DFT results

We ran DFT (r2SCAN) on MnTe2 (P-3m1) (remark: doubtful: it includes the strain energy of another functional's geometry) and found that its ΔE relative to R-3m is -4.17 meV atom⁻¹.